compound & system & functional & remark & result \\
\hline
amorphous MgAl2O4 & Ti on Mg's site & HSE06 hybrid DFT & this method failed its lab check; a learned potential made the glass; often metastable; the carrier often lies away from the defect & CTL standard deviation across sites, (0/-1), relative to E$_{VBM}$ 0.21 eV \\
amorphous Si$_{33.33}$O$_{66.67}$ & Be$_{Si}$ & HSE06 hybrid DFT & this method failed its lab check; a learned potential made the glass; HSE06 spreads holes too much in silica & CTL standard deviation across sites, (0/-1), relative to E$_{VBM}$ 0.35 eV; CTL standard deviation across sites, (-1/-2), relative to E$_{VBM}$ 0.17 eV \\
amorphous Al$_{25}$Hf$_{12.5}$O$_{62.5}$ & La$_{Hf}$ & HSE06 hybrid DFT & this method failed its lab check; a learned potential made the glass & CTL standard deviation across sites, (0/-1), relative to E$_{VBM}$ 0.44 eV \\
amorphous Zr$_{33.33}$O$_{66.67}$ & Be$_{Zr}$ & HSE06 hybrid DFT & this method failed its lab check; a learned potential made the glass; the carrier often lies away from the defect & CTL standard deviation across sites, (0/-1), relative to E$_{VBM}$ 0.19 eV; CTL standard deviation across sites, (-1/-2), relative to E$_{VBM}$ 0.17 eV; CTL standard deviation across sites, (0/-2), relative to E$_{VBM}$ 0.17 eV \\